DFT results

[PBEsol+DMFT] LuNiSi (I4₁md): largest lasting moment of a d shell in the paramagnet = 0.028 μB, largest instantaneous moment of a d shell = 0.994 μB, mass enhancement of the quasiparticles = 1.092
[PBEsol+DMFT] Ba₂FeBiO₆ (Fm3̄m) (remark: not the ground state): largest lasting moment of a d shell in the paramagnet = 3.393 μB, largest instantaneous moment of a d shell = 3.594 μB
[PBEsol+DMFT] K2CuPbN6O12 (Fmmm), neutral Pb-on-K antisite, 44-atom cell: largest lasting moment of a d shell in the paramagnet = 0.779 μB, largest instantaneous moment of a d shell = 0.921 μB
[PBEsol+DMFT] BaCoSi (P4/nmm): largest lasting moment of a d shell in the paramagnet = 0.096 μB, largest instantaneous moment of a d shell = 1.350 μB
[PBEsol+DMFT] MnIrCoSi (F4̄3m), 12 GPa: largest lasting moment of a d shell in the paramagnet = 3.437 μB, largest instantaneous moment of a d shell = 3.612 μB
[PBEsol+DMFT] RhSbS (Pmn2₁), [100] axis strained uniaxially by -1.5%: largest lasting moment of a d shell in the paramagnet = 0.000 μB, largest instantaneous moment of a d shell = 1.160 μB
[PBEsol+DMFT] MoP (P63/mmc): largest lasting moment of a d shell in the paramagnet = 0.050 μB, largest instantaneous moment of a d shell = 1.722 μB, mass enhancement of the quasiparticles = 1.105
[PBEsol+DMFT] VPtSe₄ (C2/m): largest lasting moment of a d shell in the paramagnet = 1.481 μB, largest instantaneous moment of a d shell = 2.237 μB, mass enhancement of the quasiparticles = 2.765
[PBEsol+DMFT] Ta₃Ru (Pm3̄n): largest lasting moment of a d shell in the paramagnet = 0.043 μB, largest instantaneous moment of a d shell = 1.549 μB, mass enhancement of the quasiparticles = 1.029
[PBEsol+DMFT] V₄Pd₄AgAu₃ (C2): largest lasting moment of a d shell in the paramagnet = 0.953 μB, largest instantaneous moment of a d shell = 2.250 μB, mass enhancement of the quasiparticles = 1.749
[PBEsol+DMFT] TiS₂ (Pa3̄): largest lasting moment of a d shell in the paramagnet = 0.083 μB, largest instantaneous moment of a d shell = 1.439 μB, mass enhancement of the quasiparticles = 1.152
[PBEsol+DMFT] HfZrTi6N8 (Fmmm): largest lasting moment of a d shell in the paramagnet = 0.104 μB, largest instantaneous moment of a d shell = 1.443 μB, mass enhancement of the quasiparticles = 1.185
[PBEsol+DMFT] MnGe2Cl6 (C2/m), neutral H interstitial, 27-atom cell: largest lasting moment of a d shell in the paramagnet = 4.857 μB, largest instantaneous moment of a d shell = 4.871 μB
[PBEsol+DMFT] PdNi₄Cu₄ (I4/mmm): largest lasting moment of a d shell in the paramagnet = 0.330 μB, largest instantaneous moment of a d shell = 1.012 μB, mass enhancement of the quasiparticles = 2.220
[PBEsol+DMFT] WV₃S₂Se₆ (P3m1), at the lattice parameters of WMo₃S₂Se₆: largest lasting moment of a d shell in the paramagnet = 0.566 μB, largest instantaneous moment of a d shell = 1.863 μB, mass enhancement of the quasiparticles = 1.561
[PBEsol+DMFT] Heusler TaCo₂Al, -2% (110) biaxial strain: largest lasting moment of a d shell in the paramagnet = 0.435 μB, largest instantaneous moment of a d shell = 1.436 μB, mass enhancement of the quasiparticles = 1.763
[PBEsol+DMFT] PtV₂S₆ (C2/m), [010] axis strained uniaxially by -1%: largest lasting moment of a d shell in the paramagnet = 0.066 μB, largest instantaneous moment of a d shell = 1.750 μB, mass enhancement of the quasiparticles = 1.048
[PBEsol+DMFT] CaPd₄O₈ (R3̄m), -3% (0001) biaxial strain: largest lasting moment of a d shell in the paramagnet = 1.576 μB, largest instantaneous moment of a d shell = 1.682 μB
[PBEsol+DMFT] CaFeO₂Cl (C2/m), Na replacing Ca, site fraction 1/6 (remark: not the ground state): largest lasting moment of a d shell in the paramagnet = 4.679 μB, largest instantaneous moment of a d shell = 4.709 μB
[PBEsol+DMFT] Co₂HfSi₂ (I4/mmm): largest lasting moment of a d shell in the paramagnet = 0.124 μB, largest instantaneous moment of a d shell = 1.345 μB
[PBEsol+DMFT] CoPt6Sn (P4/mmm): largest lasting moment of a d shell in the paramagnet = 1.827 μB, largest instantaneous moment of a d shell = 1.986 μB
[PBEsol+DMFT] NbWGe₂Si₂ (P4mm): largest lasting moment of a d shell in the paramagnet = 0.057 μB, largest instantaneous moment of a d shell = 1.716 μB, mass enhancement of the quasiparticles = 1.039
[PBEsol+DMFT] MgNi₂TaO₆ (R3): largest lasting moment of a d shell in the paramagnet = 1.419 μB, largest instantaneous moment of a d shell = 1.699 μB, mass enhancement of the quasiparticles = 5.288
[PBEsol+DMFT] FeIr₂Ge (Fm3̄m): largest lasting moment of a d shell in the paramagnet = 2.743 μB, largest instantaneous moment of a d shell = 2.886 μB
[PBEsol+DMFT] Hf₂TiS₆ (P3̄m1), (0001) plane strained biaxially by +2%, remaining dimensions unchanged: largest lasting moment of a d shell in the paramagnet = 0.000 μB, largest instantaneous moment of a d shell = 1.410 μB
[PBEsol+DMFT] MnNi (Pmma), on the lattice of MnPt: largest lasting moment of a d shell in the paramagnet = 3.851 μB, largest instantaneous moment of a d shell = 3.947 μB
[PBEsol+DMFT] Cu₂CrSiSe₄ (Pmn2₁), +2.4% (100) biaxial strain: largest lasting moment of a d shell in the paramagnet = 4.492 μB, largest instantaneous moment of a d shell = 4.554 μB
[PBEsol+DMFT] TiNb₃Mo₄ (Pmmm): largest lasting moment of a d shell in the paramagnet = 0.137 μB, largest instantaneous moment of a d shell = 1.766 μB
[PBEsol+DMFT] A15 Nb₃Sn (Pm3̄n): largest lasting moment of a d shell in the paramagnet = 0.175 μB, largest instantaneous moment of a d shell = 1.747 μB, mass enhancement of the quasiparticles = 1.131
[PBEsol+DMFT] NbRh2Al (Fm-3m): largest lasting moment of a d shell in the paramagnet = 0.174 μB, largest instantaneous moment of a d shell = 1.693 μB, mass enhancement of the quasiparticles = 1.176
[PBEsol+DMFT] TaTiCo₄Al₂ (P4/mmm): largest lasting moment of a d shell in the paramagnet = 0.425 μB, largest instantaneous moment of a d shell = 1.579 μB, mass enhancement of the quasiparticles = 1.797
[PBEsol+DMFT] NiCu2Sb4 (C2/m): largest lasting moment of a d shell in the paramagnet = 0.038 μB, largest instantaneous moment of a d shell = 0.951 μB